First-principles data

1. ruthenium aluminide (110) contact to single-layer palladium disulfide: r2SCAN+rVV10 (remark: the sheet didn't stay whole) unrelaxed separation energy per unit area 2.72 J m⁻², interfacial spacing 2.04 angstrom, work function Φ of the contact 4.83 eV, sheet-induced vacuum level shift 0.564 eV
2. Al1 Ge1 P1 Sr2 (space group P2₁/m, monoclinic): r2SCAN+rVV10 shifted to the HSE06 gap calculated excess of the optical onset over the energy gap 0.58 eV, E_onset (direct absorption, α = 10/μm) 1.39 eV, direct optical absorption coefficient α at λ = 589 nm 27 per μm, limiting efficiency of a 0.5-micrometre-thick solar cell based on the direct absorption spectrum 13.6 %